| Crystal | Space group | Case | Method | Remark | Result | experimental value |
|---|---|---|---|---|---|---|
| hexagonal ScMnC2 | P63/mmc | - | r²SCAN | - | free-carrier plasma frequency 2.21 eV; root-mean-square Fermi velocity 2.68 ×10⁵ m/s; ρ·λ 28.1 ×10⁻¹⁶ Ω m²; smallest intraband plasma frequency 1.96 eV; ħω_p (max) 2.64 eV; product of resistivity and electron mean free path along the most favourable axis 20.4 ×10⁻¹⁶ Ω m² | - |
| triclinic Zn3P2O8 | P-1 | [010] axis strained by -2.25%, remaining dimensions unchanged | HSE | - | calculated electronic band gap 5.4 eV | - |
| monoclinic NaPbCl3 | Pm | - | r²SCAN | - | lowest optical-branch frequency at the BZ center (negative for an imaginary mode) 31.53 cm-1; orientationally averaged electronic relative permittivity ε_r,∞ 2.853; static refractive index n(0) averaged over directions 1.689 | - |
| T′-phase Nd2CuO4 | - | (101)-oriented surface, outermost layer O, subsurface Nd | r²SCAN | - | WF 4.6 eV | - |
| monoclinic PbO2 | P2/m | - | r²SCAN | - | mass density 8.96 g/cc; energy above the convex hull of competing phases 75 meV/atom; cohesive energy 3.72 eV per atom | PbO2 (P42/mnm): density 9.38 g/cm³ (given as specific gravity); PbO2 (tetragonal, P42/mnm): cohesive energy 3.3235 eV per atom (0 K) |
| hexagonal TiNi5Ge | P63/mmc | - | r²SCAN | - | atomic volume 12 Å³ per atom | - |
| amorphous silicon aluminum boron oxide (Si0.52Al0.35B0.13O1.76) | - | - | r2SCAN with HSE06's shift | a learned potential made the glass | calculated optical band gap (Tauc) 6.741 eV; refractive index (633 nm) 1.511 | - |
| In3Al2Bi2 | C2/m | - | DFT-LDA | - | calculated electronic band gap 0.0 eV | - |
| monoclinic Sc6As2PSe3 | C2/m | - | HSE | - | D(E) averaged from about 0.4 eV below to about 0.4 eV above E_F 0.324 states/eV per atom; G_H 63.44 GPa; Young's modulus E in the Hill approximation 155.8 GPa; frequency of the highest optical mode at Γ in the computed cell 318.0 cm-1; E_mix (ref. Sc2AsSe and Sc2PSe, both P4/mmm) -1.372 meV/atom; ν_H 0.228 | - |
| triclinic Ca6La2Mn7CrO24 | P-1 | - | HSE | - | largest magnitude of the magnetisation integrated over one Mn-centred atomic sphere 2.89 Bohr magnetons; largest magnitude of the magnetisation integrated over one Cr-centred atomic sphere 2.38 Bohr magnetons | - |
| monoclinic K3LiNp2Te6 | C2/m | - | r2SCAN+rVV10 | - | electron DOS mass m_de 17 m0; effective density of states at the conduction band edge at 300 K 1.8e+21 cm^-3; gap to the next-higher conduction band in the same spin channel 0.05 eV; m_h 8.0 m0; hole DOS mass m_dh 5.9 m0; 300 K effective density of valence-band states N_V 3.6e+20 cm^-3 | - |
| monoclinic Au3O2(CO3)2 | P21/c | - | r²SCAN | - | dE_g/dP 12.8 meV/GPa; calculated derivative of the band gap with respect to ln V -0.60 eV; calculated hydrostatic deformation potential of the lowest direct gap (dE/d ln V) -0.87 eV; slope of ln(magnetic moment) vs. ln(volume) -1.15; B 46.6 GPa | - |
| Bi2InTe4 | R-3m | - | r2SCAN+rVV10 | - | average volume of bismuth atoms by Bader partitioning 27.4 Å^3; average volume of indium atoms by Bader partitioning 22.5 Å^3; average volume of tellurium atoms by Bader partitioning 39.5 Å^3 | - |
| hexagonal ScRh6SiP3 | P-6 | - | r²SCAN | - | formation energy -1.0 eV per atom | - |
| monoclinic BaNiReO6 | C2 | - | r2SCAN+U | - | electron DOS mass m_de 2.1 m0; effective density of states at the conduction band edge at 300 K 7.5e+19 cm^-3; gap to the next-higher conduction band in the same spin channel 1.12 eV; ΔE from CBM to opposite-spin CBM 0.82 eV; m_h 4.7 m0; hole DOS mass m_dh 3.8 m0 | - |
| orthorhombic Y3MgAu3In2 | Amm2 | - | r²SCAN | - | interband imaginary permittivity ε″ at 0.5 eV 26; interband imaginary permittivity ε″ at 0.75 eV 25; interband imaginary permittivity ε″ at 1 eV 28; interband imaginary permittivity ε″ at 1.25 eV 35; interband imaginary permittivity ε″ at 1.5 eV 28; interband imaginary permittivity ε″ at 2 eV 20 | - |
| Tl4SiS4 | Cc | - | HSE | - | calculated minimum direct band gap 2.70 eV | - |
| trigonal Pd3P2S8 | P-3m1 | n-type carriers | HSE06+SOC | - | maximum PF/τ at 300 K 13 ×10¹⁰ W/(m K² s); maximum PF/τ at 600 K 24 ×10¹⁰ W/(m K² s); maximum PF/τ at 900 K 37 ×10¹⁰ W/(m K² s) | - |
| monoclinic Ba2Mg2Sb3 | C2/m | - | r2SCAN+SOC | The undoped crystal's own electrons and holes change the coefficient by 10 μV/K or more up to 10¹⁸ per cm³ at 600 K and up to 10¹⁹ at 900 K, and the second set's often at heavier doping and lower temperature too. Those values hang on the gap, and on giving electrons and holes the same relaxation time. r2SCAN usually makes a gap too narrow. HSE06 gives these bands a gap of 0.68 eV | undoped σ/τ along the least conducting axis at 300 K 6.6e-05 ×10¹⁸ per Ω m s; undoped σ/τ along the least conducting axis at 600 K 0.013 ×10¹⁸ per Ω m s; undoped σ/τ along the least conducting axis at 900 K 0.079 ×10¹⁸ per Ω m s | - |
| Sc5Co4Ni | P4/mmm | Ru substituting for Co (site 1 of 2), 1 in 16 | r²SCAN | - | D(E) averaged from about 0.4 eV below to about 0.4 eV above E_F 0.450 states/eV per atom; spin polarisation in the vicinity of the Fermi level 4.58 %; net magnetic moment of the simulation cell (spin only) 4.555 Bohr magnetons; largest on-site spin moment 1.158 Bohr magnetons | - |
| monoclinic Al4SnSe7 | Pc | - | r2SCAN+rVV10 | - | electron m* at 4° relative to the a axis 0.30 m0; effective mass of electrons along the crystallographic b axis 1.3 m0; electron effective mass m_e* at 4° from the (001) normal 1.4 m0 | - |
| cubic Sc3Sn | Pm-3m | - | r²SCAN | - | free-carrier plasma frequency 3.08 eV; root-mean-square Fermi velocity 3.68 ×10⁵ m/s; ρ·λ 20.4 ×10⁻¹⁶ Ω m²; spin polarization P of the electric current 20 % | - |
| CrRu3Al2 | Cmmm | - | r²SCAN | - | magnetic moment at the Cr site 1.56 Bohr magnetons | - |
| orthorhombic Ba2La8Al2BiO3Te | Cmmm | - | r2SCAN+rVV10 | - | formation energy -1.6 eV per atom | - |
| Sn9Si | R3m | +1% biaxial strain in the (0001) plane | HSE | - | D(E) averaged from about 0.2 eV below to about 0.2 eV above E_F 0.036 states/eV per atom; E_strain 2.155 meV/atom; average in-plane stress (σ_xx + σ_yy)/2 (tensile > 0) 1.012 GPa | - |
| orthorhombic BaSrGa3 | Cmcm | - | r²SCAN | - | interband imaginary permittivity ε″ at 0.5 eV 38; interband imaginary permittivity ε″ at 0.75 eV 24; interband imaginary permittivity ε″ at 1 eV 20; interband imaginary permittivity ε″ at 1.25 eV 22; interband imaginary permittivity ε″ at 1.5 eV 20; interband imaginary permittivity ε″ at 2 eV 15 | - |
| Fr2RbAsCl6 | Fm-3m | - | r2SCAN+rVV10 | - | frequency of the uppermost Cl NQR line 12.0 MHz | - |
| Ge4TeSe3 | Pmn21 | - | r2SCAN+SOC | The undoped crystal's own electrons and holes change the coefficient by 10 μV/K or more up to 10¹⁸ per cm³ at 600 K and up to 10¹⁹ at 900 K, and the second set's often at heavier doping and lower temperature too. Those values hang on the gap, and on giving electrons and holes the same relaxation time. r2SCAN usually makes a gap too narrow. HSE06 gives these bands a gap of 0.81 eV | σ_aa/τ at zero doping and T = 300 K 2.5e-05 ×10¹⁸ per Ω m s; σ_aa/τ at zero doping and T = 600 K 0.039 ×10¹⁸ per Ω m s; σ_aa/τ at zero doping and T = 900 K 0.61 ×10¹⁸ per Ω m s; σ_b/τ (undoped, 300 K) 1.7e-05 ×10¹⁸ per Ω m s; σ_b/τ (undoped, 600 K) 0.023 ×10¹⁸ per Ω m s; σ_b/τ (undoped, 900 K) 0.34 ×10¹⁸ per Ω m s | - |
| TiVSi | P4/nmm | -1% uniaxial strain along [100] | HSEsol | - | D(E) averaged from about 0.2 eV below to about 0.2 eV above E_F 0.405 states/eV per atom; E_strain -0.587 meV/atom; uniaxial tensile stress (negative in compression) 1.280 GPa | - |
| I41/a CaWO4(001) on Pnma BaCO3(101) | - | - | r2SCAN+rVV10 with HSE06 band edges | - | valence band lineup (CaWO4 measured from BaCO3) -0.287 eV; conduction band lineup (CaWO4 measured from BaCO3) -0.971 eV | - |
| tetragonal Sr2CuAu4Al3 | P-4m2 | - | r²SCAN | - | nearest-neighbour bond length d(Au–Al) 2.55 Å; nearest-neighbour bond length d(Cu–Au) 2.61 Å; nearest-neighbour bond length d(Sr–Cu) 3.38 Å | - |
| tetragonal CaIn2Se4 | I422 | - | PET-OMat-S (machine-learned potential) | - | formation energy -0.9 eV per atom | - |